Computed values

[hybrid DFT (HSE06)] alpha-CsCl in Pm-3m, at 4.5 GPa: calculated minimum direct band gap = 6.308 eV [measured: CsCl (Pm-3m) at ambient pressure: band gap = 8.2 eV]
[DFT (PBEsol)] SrGaSiH in P3m1: calculated minimum direct band gap = 1.129 eV
[GW (G0W0@PBE)] ordered Ge₀.₂₅Si₀.₇₅C in No. 156: calculated minimum direct band gap = 4.184 eV
[DFT-LDA] BiSbSe₂Te, 2D sheet, 2L, parallel orientation, Se eclipsing Se: calculated minimum direct band gap = 0.824 eV
[DFT-LDA] Y₂AlN₃ in No. 164, 3 GPa: calculated minimum direct band gap = 1.394 eV
[HSE06@PBE] CdMg₃S₃Te in No. 156, ε_biax = +2% in the (0001) plane: calculated minimum direct band gap = 1.875 eV
[revTPSS] ScGaN2 in P3m1, on the lattice of ScInN2: calculated minimum direct band gap = 1.216 eV
[GW (G0W0@PBE)] rock-salt sodium chloride, 6 GPa: calculated minimum direct band gap = 8.783 eV [measured: NaCl (Fm-3m) at ambient pressure: band gap = 9.0 eV (approximate value)]
[GW (G0W0@PBEsol)] Ruddlesden-Popper Sr2TiO4 in I4/mmm, at 8 GPa: calculated minimum direct band gap = 4.115 eV
[HSE03] 2H-silicon carbide in No. 186, 1.5 GPa: calculated minimum direct band gap = 4.843 eV [measured: SiC (cubic, F-43m) at ambient pressure: smallest direct gap = 6.0 eV (300 K)]
[hybrid DFT (HSE06)] YAlNAs in P3m1: calculated minimum direct band gap = 3.042 eV
[DFT-LDA] ordered ZnS₀.₅Se₀.₅ in No. 115, (001) plane strained biaxially by +4.5%, remaining dimensions unchanged: calculated minimum direct band gap = 1.060 eV